formula & symmetry & theory & remark & result \\
\hline
Sb4Se3Te3 & Cm & DFT-LDA & - & cell volume 571.9 Å³; number of formula units Z 2; volume per atom 28.59 Å³ \\
Ag$_9$Cu & P2/m & GGA-PBEsol & - & cell volume 161.6 Å³; number of formula units Z 1 \\
MnH2 (manganese(II) hydride) & I4/mmm & DFT-LDA & not the ground state & cell volume (6 atoms) 30.57 Å³ \\
Ba$_8$PtZn$_2$ & C2/m & r2SCAN+rVV10 & - & cell volume 1111 Å³; number of atoms in the cell 22; volume per atom 50.48 Å³ \\
La$_4$Co$_3$Si$_3$ & Amm2 & r²SCAN & - & cell volume (Z = 2) 445.8 Å³ \\
MgTiB$_4$ & Immm & r²SCAN & - & cell volume (12 atoms) 107.5 Å³ \\
Ge$_4$Te$_3$I$_2$ & Cm & r2SCAN+D4 & - & cell volume (Z = 2) 561.6 Å³ \\
Rb$_2$NaInI$_2$Cl$_2$ & P2/m & r2SCAN+SOC & - & cell volume (Z = 1) 310.3 Å³ \\
Ba2EuMg3Cu3 & Amm2 & GGA-PBE & - & cell volume 491.4 Å³; number of formula units Z 2 \\
TmScBC$_2$ & I4mm & r²SCAN & - & cell volume 128.3 Å³; number of atoms in the cell 10 \\
Co$_4$MnAlGa$_2$ & P4/mmm & SevenNet-0 (machine-learned potential) & - & cell volume (8 atoms) 94.65 Å³; volume per atom 11.83 Å³ \\
Mg$_6$LuSc & P$\bar{6}$m2 & PET-OMAD-S (machine-learned potential) & - & cell volume 183.3 Å³; number of atoms in the cell 8 \\